r2SCAN meta-GGA gives Al4MnBa (space group Pmma) a net moment of 0.0 μB/atom.

r2SCAN meta-GGA predicts that Ga3Zn3Mo (space group R3) (remark: the magnetic order is undecided) has a net moment of 0.0 μB/atom.

r2SCAN+U gives Li2FeAsO7C (space group P2_1/m) a net moment of 0.0 μB/atom.

r2SCAN meta-GGA gives TaHfP2 (space group Pmmn) a net moment of 0.0 μB/atom.

r2SCAN+U predicts that MoF3 (space group Pm-3m) has a net moment of 0.0 μB/atom.

r2SCAN+U gives MnLi2P2O7 (space group P2_1/c) a net moment of 0.4 μB/atom.

r2SCAN meta-GGA predicts that Zn2TiO4 (space group Pnma) has a net moment of 0.0 μB/atom.

r2SCAN meta-GGA gives BiMn3 (space group P6_3/mmc) a net moment of 0.0 μB/atom.

r2SCAN+rVV10 predicts that Y2SiTe (space group R-3m) has a net moment of 0.0 μB/atom.

r2SCAN+D3(BJ)-ATM gives the (111) VK2Br6 surface (space group Fm-3m) (11.7 Å thin film) a net moment of 0.1 μB/atom.

DFT (PBEsol) gives CrCo2CuO4 (space group C2/m) (ε_biax = +2.4% in the (001) plane, all other strains zero) a net moment of 0.5 μB/atom.

r2SCAN meta-GGA predicts that Fe22TiB6 (space group Fm-3m) has a net moment of 1.8 μB/atom.

r2SCAN meta-GGA gives Tm4S3 (space group Cmmm) (remark: 4f moments left out) a net moment of 0.0 μB/atom.

r2SCAN meta-GGA predicts that HfSbN (space group Cmcm) has a net moment of 0.0 μB/atom.

r2SCAN meta-GGA predicts that AlFe4Y (space group F-43m) has a net moment of 1.6 μB/atom.

r2SCAN+U gives Co3Cd2O8 (space group P-1) a net moment of 0.1 μB/atom.

r2SCAN+rVV10 predicts that CeScSb (space group I4/mmm) has a net moment of 1.0 μB/atom.

r2SCAN meta-GGA predicts that Ti3Tb4O12 (space group R-3) (remark: 4f moments left out) has a net moment of 0.0 μB/atom.

DFT (PBEsol) gives Al2Au2VNb (space group C2/m) a net moment of 0.3 μB/atom.

r2SCAN+U predicts that V2SiO6 (space group Cm) has a net moment of 0.0 μB/atom.

DFT (PBEsol) gives CoCu2In (space group P4/mmm) (on the lattice of PdCu2In) a net moment of 0.1 μB/atom.

DFT-LDA predicts that NiCo3 (space group Pm-3m) (at 3 GPa) has a net moment of 1.3 μB/atom.

r2SCAN+U+rVV10 predicts that WRb2Br4Cl2 (space group C2/m) has a net moment of 0.0 μB/atom.

r2SCAN+U gives CoTlF5 (space group C2/c) a net moment of 0.0 μB/atom.